Co$_{3}$Ni (P6$_{3}$/mmc, #194) | SCAN+rVV10 | V/N 10.4 A^3/atom
Ti$_{2}$Cu (I4/mmm, #139), at T = 600 K | r2SCAN (remark: metallic, and in good metals electrons carry most of the heat; by r2SCAN, their part is 28 W/(m K) at 300 K; the lattice part leaves out scattering by electrons, so may be too high) | κ$_{L}$ along a 4.0 W m⁻¹ K⁻¹ | b-direction phonon thermal conductivity k$_{ph}$ 4.0 W m⁻¹ K⁻¹ | κ$_{L}$,c 3.2 W m⁻¹ K⁻¹
Pd (111) on BaNiO3 (10-10) | r2SCAN+rVV10 with HSE06 band edges (remark: this method failed a lab check: a barrier's change between two metals on one substrate) | E$_{c}$ − E$_{F}$ at the interface 0.825 eV | E$_{F}$ − E$_{v}$ at the interface 2.37 eV
MnAu2Sn3 (R-3c) | r2SCAN | V/N 22.3 A^3/atom
AgAu$_{6}$Sn (P-6m2, #187) | r2SCAN | absorptive part ε$_{2}$ of the interband dielectric function averaged from 800 to 2500 nm 51
AuSnSb (F-43m) | PBEsol | minimum optical phonon frequency ω$_{min}$ at the Γ point (imaginary modes negative) 91.85 cm-1
MnFe$_{2}$ (Fmmm, #69) | PET-OMat-S (machine-learned potential) | enthalpy of formation 0.05 eV/atom
LaAu$_{2}$Ga$_{2}$ (P4/nmm, #129) | r2SCAN | real permittivity ε′ at 633 nm -4.8 | ε$_{2}$ at 633 nm 18
kyanite (Al$_{2}$SiO$_{5}$) (P-1, #2), point defect Al$_{\mathrm{i}}$ | r2SCAN with HSE06 band edges (remark: further charges may be stable) | charge-state transition level (2+/3+) referenced to the VBM 4.94 eV | charge-state transition level (2+/3+) under the CBM 2.76 eV | charge-state transition level (+/2+) referenced to the VBM 5.10 eV | charge-state transition level (+/2+) under the CBM 2.60 eV | charge-state transition level (0/+) referenced to the VBM 7.61 eV | donor ionization energy (0/+) 0.09 eV
TaCo4Ir (F-43m) | r2SCAN | perceptual lightness L* 79 | a* -2 | color parameter b* -1 | CIELAB chroma C* 2
ordered FeSe$_{0.5}$S$_{1.5}$ (Pm, #6) | r2SCAN | effective longitudinal optical phonon frequency 48 meV
LaIrCuGe2 (I-4m2) | r2SCAN | elastic stiffness C11 188 GPa | elastic stiffness C12 66.0 GPa | elastic stiffness C13 94.4 GPa | elastic stiffness C33 158 GPa | elastic stiffness C44 54.9 GPa | elastic stiffness C66 18.9 GPa
Mg2InGa2 (P4/mbm), (100) surface, ending in In over Ga and, on the other side, ending in Ga over Mg | r2SCAN | mean E$_{surf}$ 0.62 J/m2 | azimuthally averaged mean surface stress (tensile > 0) 0.8 N/m
Mg(AsF6)2 (P-1) | HSE06 | electronic dielectric constant 2.02 | index of refraction (n) 1.42 | Δn 0.002 | sub-gap reflectivity R 0.030 | optical polarizability 10.6 Å³ per formula unit
Bi5TiNbWO15 (C2) | r2SCAN | average partial charge on bismuth by Bader partitioning 2.00 e | average partial charge on titanium by Bader partitioning 2.32 e | average partial charge on niobium by Bader partitioning 2.83 e | average partial charge on tungsten by Bader partitioning 3.12 e | average partial charge on oxygen by Bader partitioning -1.22 e
orthorhombic zinc silicon nitride, point defect Zn$_{\mathrm{Si}}$ | r2SCAN with HSE06 band edges (remark: further charges may be stable) | zero-phonon energy for electron capture at a centre of charge -1 2.83 eV | Franck-Condon shift d$_{FC}$ for capture of an electron by a center of charge -1 0.36 eV | avg. phonon energy (e⁻ capture at q = -1) 80 meV | Huang–Rhys factor S (lower bound, electron capture, q = -1) 4.5 | classical ΔE$_{b}$ for nonradiative electron capture at charge -1 4.31 eV | E$_{em}$ (radiative e⁻ capture, initial charge -1) 2.48 eV
Cu$_{4}$ZrTe$_{4}$ (I-42m, #121), with the lattice vectors of Cu$_{4}$TiTe$_{4}$ | r2SCAN | calculated band gap 1.24 eV
BaCu$_{2}$SiTe$_{4}$ (I222, #23) | HSE06 | calculated direct gap E$_{g}$^dir 0.55 eV | calculated band gap including spin-orbit coupling 0.58 eV | calculated smallest same-k valence-to-conduction gap with SOC 0.58 eV
TlBi$_{2}$ (P6/mmm, #191) | LDA | V/N 30.2 A^3/atom
hafnon (hafnium(IV) silicate), (N$_{\mathrm{O}}$–P$_{\mathrm{Si}}$) defect complex | HSE06 (remark: N_O–P_Si(-4) has rearranged away from the named sites; some electrons of N_O–P_Si(-4) may be the host's own; shallow levels aren't counted) | most negative stable charge state -4 e
wurtzite MgS (P63mc) | r2SCAN | maximum thickness-shear electromechanical coupling coefficient k² 9.5 % | maximum effective transverse piezoelectric coefficient e$_{31}$,f 0.56 C/m² | max. energy harvesting FoM 4.9 GPa
Y$_{4}$Rh$_{7}$Sn$_{6}$ (Im-3m, #229) | PBEsol with spin–orbit coupling | T$_{c}$ (μ* = 0.10) 0.16 K | T$_{c}$ (μ* = 0.16) 0.00 K
Sr$_{3}$Mn$_{2}$FeO$_{9}$ (P-3m1, #164) | r2SCAN+U | elastic stiffness C11 315 GPa | elastic stiffness C12 103 GPa | elastic stiffness C13 101 GPa | elastic stiffness C33 308 GPa | elastic stiffness C44 105 GPa | elastic stiffness C14 -0.6 GPa
CuIn$_{3}$P$_{2}$S$_{2}$ (P-4m2, #115), conduction-band electrons | HSE06 with spin–orbit coupling | maximum PF/τ at 300 K 1.3 ×10¹⁰ W/(m K² s) | maximum PF/τ at 600 K 3.6 ×10¹⁰ W/(m K² s) | maximum PF/τ at 900 K 6.5 ×10¹⁰ W/(m K² s)